When SnCo2La2GeC (Cm) is calculated with DFT (r2SCAN), the Ge 4p-band center vs. E_F (occupied states) is -2.68 eV, the per-atom electron population of the occupied C(2p) states is 3.1 and the C 2p-band center vs. E_F (occupied states) is -4.05 eV. When europium cadmium phosphide (EuCd2P2) (P-3m1) is calculated with DFT (r2SCAN), the P 3p-band center vs. E_F (occupied states) is -3.54 eV.